DFT results

LuPt2In in Imm2 was studied in r2SCAN, where its total spin moment equals 0.00 μB per formula unit. UCu2Ge2 in P4/nmm was studied in PBEsol (remark: another spin order may be lower), where its total spin moment equals 2.26 μB per formula unit.